First-principles data

At the r²SCAN+rVV10 level, SnPbNa2 (R3m, No. 160) shows a volume of 30.6 Å³/atom. At the r2SCAN meta-GGA level, Zr2Cu (I4/mmm) shows a spin polarization P of the electric current (P < 0 for minority spin) of 0.0 %, a minimum directional plasma frequency of 3.41 eV, an intraband plasma frequency maximised over crystal directions of 4.00 eV, a resistivity–mean free path product of 16.2 10⁻¹⁶ Ω m², a ρλ figure of merit along the optimum axis of 14.1 10⁻¹⁶ Ω m² and a resistivity × electron MFP, worst axis of 23.4 10⁻¹⁶ Ω m².